Computed values

monoclinic CsCOF₃ in No. 14
functional: the Bethe-Salpeter equation for an X-ray absorption spectrum (on r²SCAN's bands)
BSE absorption cross-section at the first C K-edge peak: 21.5 Mb